Computed values

r2SCAN gives LaPd₂Ga in P6₃/mmc (using the ScPd₂Ga cell parameters) a density of states within about 0.2 eV of the Fermi energy of 0.423 states/eV per atom.